Computed values

| Compound | Space group | Case | Theory | Total energy per atom referenced to zero strain [meV atom⁻¹] | Mean in-plane stress σ$_{∥}$ (positive = tensile) [GPa] |
|---|---|---|---|---|---|
| Pt$_{3}$Cd | Pm$\bar{3}$m, No. 221 | -1.6% biaxial strain in the (001) plane | PET-MAD-S 1.6 (machine-learned potential) | 4.761 | -3.185 |